At the r²SCAN level, trigonal F9HgK3Mg2 (P-3m1) shows a me* (DOS) of 0.86 mₑ, an effective DOS Nc (T = 300 K) of 2e+19 cm^-3, an energy of the next conduction band above the lowest one of 4.06 eV, a valence-band hole effective mass of 8.4 mₑ, a hole density-of-states effective mass of 20 mₑ and a valence band effective density of states Nv at 300 K of 2.2e+21 cm^-3.

According to r2SCAN with independent particles and HSE06's gap, triclinic LaMgN4NbZn (P1) has a νd of 15.5, a difference in optical absorption threshold between polarizations of 0.10 eV, a high-frequency dielectric constant ε∞ in the independent-particle approximation of 6.28, a maximum theoretical power conversion efficiency (PCE) of a solar absorber layer 500 nm thick of 1.0 % and a linear absorption coefficient at a wavelength of 589 nm of 0.00 per μm.

According to r²SCAN, monoclinic K5O6W (C2/m) has a tungsten site moment of -0.04 μB.

According to r²SCAN, the (101) surface plane of tetragonal B2Fe5P (I4/mcm) (outermost layer half a plane of P, subsurface Fe) has a P surface-atom displacement along the outward normal, referenced to the slab center of 0.03 Å.

According to r²SCAN, monoclinic LiMgN6Ti3V (C2) has a net magnetic moment μ of 0.0 Bohr magnetons per atom.

According to r²SCAN, orthorhombic AsBeGeP (I212121) has a stiffness matrix element C44 of 77.0 GPa, a stiffness matrix element C55 of 77.2 GPa and a stiffness matrix element C66 of 78.5 GPa.

At the LDA level, LiHSe (Ama2) shows a lowest zone-centre optic mode frequency (negative when imaginary) of 75.07 cm-1, an orientationally averaged electronic relative permittivity εr,∞ of 3.898 and a mean long-wavelength refractive index of 1.974.

According to r2SCAN+rVV10, orthorhombic KPRa (Pnma) has a volume of 39 Å^3/atom.

According to r²SCAN, triclinic Au3O6Sc (P-1) (at a temperature of 600 K) has a phonon frequency at which cumulative κ_lat reaches 50% of the total of 59 cm-1 and a phonon frequency at which cumulative κ_lat reaches 90% of the total of 161 cm-1.

At the r²SCAN level, tetragonal AuPd3Sn4Sr2 (P-4m2) shows a ρ of 8.19 g cm⁻³.

According to r²SCAN, orthorhombic GaNd3O6 (Cmc21) has a pressure dependence ∂νi/∂P of the highest-frequency vibration of 3.8 cm-1/GPa, a Grueneisen coefficient of the highest-lying vibrational mode of 0.80, a min. Grüneisen γ (modes ≥ 50 cm-1) of 0.2 and a bulk modulus of 136 GPa.

At the SevenNet-l3i5 (machine-learned potential) level, tetragonal AlCuS4Sn (I-4) shows an elastic stiffness c44 of 30.49 GPa, a Poisson's ratio (Voigt–Reuss–Hill average) of 0.275, a longitudinal acoustic velocity (polycrystalline average) of 4.335 km s⁻¹, a transverse wave speed cT in a polycrystalline solid of 2.417 km s⁻¹ and a Debye temperature from elastic constants of 283.9 K.

At the r2SCAN+U level, MnCr2AsO8 (Cmmm) shows an opaque-surface solar absorptance α_sol of 80 %, a daylight transmittance of a 10 nm film of 82 %, a width of the hyperbolic frequency range of 0.00 eV and an avg. Im ε_inter for λ from 800 to 2500 nm of 3.0.

According to r2SCAN+rVV10, Rb2AuVSe4 (Fddd) has a Vzz(Rb) of 0.84 ×10²¹ V/m², an EFG asymmetry (Rb) of 0.22, a magnitude of CQ(Rb) of 2.70 MHz, a position of the highest-frequency peak in the rubidium NQR spectrum of 1.36 MHz, a Vzz(V) of -0.90 ×10²¹ V/m² and an EFG asymmetry (V) of 0.79.

According to r²SCAN, GaBr (C2/m) has an Eg (r2SCAN, no SOC) of 0.73 eV.

According to r2SCAN+rVV10, MgCd4S5 (I-4) has an energy above the hull (EAH) of 14 meV/atom, a cohesive energy Ec of 3.21 eV atom⁻¹ and a ρ of 4.30 g cm⁻³.

At the r2SCAN with spin–orbit coupling level, electron transport in m-B12C2Mg shows a thermopower at 600 K for a doping level of 1e+18 cm⁻³ of -538 μV/K, a thermopower at 600 K for a doping level of 1e+19 cm⁻³ of -346 μV/K, a thermopower at 600 K for a doping level of 1e+20 cm⁻³ of -194 μV/K and a thermopower at 600 K for a doping level of 1e+21 cm⁻³ of -86 μV/K.

At the r2SCAN+U and HSE06 level, UB4O8 (C2/c) shows a highest polar LO phonon frequency of 1279 cm-1.

According to r²SCAN, the (010) surface plane of orthorhombic Ge2LiN3 (Cmc21) (outermost layer LiGe2N2, subsurface N, from the bulk band edges) has a surface EA of 2.8 eV.

At the r²SCAN level, orthorhombic CuOSY (Pmmn) shows a bulk/shear modulus ratio of 4.39, a longitudinal acoustic velocity of 5.28 km s⁻¹, a transverse speed of sound of 2.21 km s⁻¹, an average speed of sound of 2.50 km s⁻¹, a Debye temperature of 289 K and a minimum lattice contribution to the thermal conductivity of 0.81 W m⁻¹ K⁻¹.

According to HSE06, monoclinic tin(II) tungstate (C2/c) has a calculated smallest direct band-gap energy Eg,dir of 3.24 eV and a calculated band-gap energy (incl. SOC) of 3.10 eV. When SnWO4 (β (cubic), P213) is measured, the band gap is 2.7 eV (direct, approximate). When SnWO4 (β, P213) is measured, the optical gap is 2.91 eV (powder, microcubes).

At the r²SCAN level, Sc4C3 (I-43d) shows a phononic thermal conductivity κph parallel to the crystallographic a axis at 300 K from the BTE at the r2SCAN level of 10.56 W m⁻¹ K⁻¹, a b-axis lattice thermal conductivity at 300 K from the Boltzmann transport equation with r2SCAN of 10.56 W m⁻¹ K⁻¹, a κph ∥ c (300 K, BTE, r2SCAN) of 10.56 W m⁻¹ K⁻¹, a thermal-conductivity-weighted median phonon mean free path at 300 K from r2SCAN BTE calculations of 19.1 nm, a four-phonon contribution to the total scattering rate of heat-carrying phonons at 300 K (BTE, r2SCAN) of 12.2 % and a lattice thermal conductivity along the most conductive direction at 300 K (BTE, r2SCAN) of 10.56 W m⁻¹ K⁻¹.

According to r2SCAN+rVV10, monoclinic Bi4CaLa2Y (P2/m) has a CIE L* of 63, an a* (CIELAB colour) of 5, a b* of -4 and a C*ab of 7.

According to r2SCAN+rVV10, tetragonal BiNSe2Th (P4/nmm) has a me* (DOS) of 0.88 mₑ, an effective DOS Nc (T = 300 K) of 2.1e+19 cm^-3, an energy of the next conduction band above the lowest one of 0.00 eV, a valence-band hole effective mass of 1.5 mₑ, a hole density-of-states effective mass of 2.7 mₑ and a valence band effective density of states Nv at 300 K of 1.1e+20 cm^-3.

According to r2SCAN shifted to the HSE06 gap with spin–orbit coupling, TlAg2SbCl6 (R-3) has a static index of refraction (electronic only) of 2.13, a clamped-ion dielectric permittivity ε(∞) of 4.55, a real part of the complex refractive index at 589 nm of 2.26, a long-wavelength refractive-index anisotropy of 0.035, a birefringence Δn at 589 nm of 0.035 and a νd of 10.

According to r²SCAN, monoclinic As3H2NaO12Zn3 (C2/c) has a me* at 3° from a of 0.39 mₑ and a conduction-band effective mass normal to that direction of 0.35 mₑ.

At the r2SCAN+rVV10 level, rhombohedral Bi6GeSe10 (R-3m) shows a volume of 28 Å^3/atom.

At the HSE06 level, orthorhombic N3TiY2 (Cmmm) shows a volume of 13 Å^3/atom.

According to r²SCAN, monoclinic K2Mg2O6Po (C2/m) has an E_f of -1.9 eV atom⁻¹.

At the optB88-vdW level, tetragonal F8LaLi5 (I-4m2) shows a volume of 11 Å^3/atom.

At the PBEsol level, tetragonal ordered MgSe0.4Te0.6 (I-4m2) (uniaxial strain ε = -1.6% along [001]) shows a lowest zone-centre optic mode frequency (negative when imaginary) of 38.29 cm-1, an orientationally averaged electronic relative permittivity εr,∞ of 5.373, a mean long-wavelength refractive index of 2.318 and a signed birefringence (nε − nω) of 0.000.

At the HSE06 level, the Cu_Ga-Sn_Ga complex in zinc-blende gallium monoarsenide (F-43m) (remark: shallow levels aren't counted) shows a highest thermodynamically stable charge state of 0 e and a minimum stable charge of -1 e.